Computed values

Q: What does PBEsol give for CuNiSr$_2$ [P6$_3$/mmc]?
A: The density of states within about 0.2 eV of the Fermi level is 0.753 states/eV per atom, the shear modulus (Hill average) is 11.03 GPa, the Young's modulus (Hill average) is 29.04 GPa, the elastic constant C11 is 63.43 GPa, the elastic constant C12 is 26.04 GPa and the elastic constant C13 is 10.93 GPa.

Task: estimate the r²SCAN+U result for GdMnO3 [Pnma] (at 600 K).
Answer: frequency below which heat is carried in 100 nm grains (50%) 74 cm-1 and frequency below which heat is carried in 100 nm grains (90%) 427 cm-1

Q: What does r²SCAN+rVV10 with HSE06 band edges give for Fm-3m Al(110) on I-42d CuAlSe2(110) (remark: this method failed a lab check: a barrier's change between two metals on one substrate)?
A: The electron barrier is 1.37 eV and the hole barrier is 0.941 eV.

Q: What does r²SCAN give for VTe$_4$O$_{12}$ [P1]?
A: The mean spins with what they induce (V) is 1 μB.

Q: What does r²SCAN give for In$_5$NiSc [P4/mmm]?
A: The states at the Fermi level is 0.44 per eV per atom.

Task: estimate the r²SCAN+rVV10 result for the 119Sn Mössbauer spectrum of KCrSn2Br8 [P-1].
Answer: isomer shift against CaSnO3 or SnO2 (Sn) 3.93 mm/s, quadrupole splitting (Sn) 0.61 mm/s, field gradient Vzz (Sn) -7.31 ×10²¹ V/m² and field gradient's asymmetry (Sn) 0.27

Q: What does HSE06 give for Sr$_2$P$_2$Se$_6$ [R-3]?
A: The computed least direct gap is 3.35 eV and the computed band gap with spin-orbit coupling is 3.02 eV.

Task: estimate the r²SCAN result for a dilute Ga impurity in τ7-Al$_3$Fe$_2$Si$_3$ (remark: it replaces Si; with a chemical potential of 0.0 eV for the replaced atom).
Answer: heat of solution from its element 0.26 eV